Calculated properties

| Compound | Symmetry | Theory | Remark | Net magnetic moment [μB per formula unit] |
|---|---|---|---|---|
| Hf₃Co₃Ge₂Si | P-6, hexagonal | DFT (PBE) | doubtful; another spin order may be lower | 0.64 |
| Na₅La₆O₆Br₁₃ | Cmm2, orthorhombic | r2SCAN meta-GGA | - | 0.00 |
| U₂N₂Te | I4/mmm, tetragonal | DFT-LDA | - | 3.96 |
| Li2AcCu9 | R-3m | r2SCAN meta-GGA | - | 0.00 |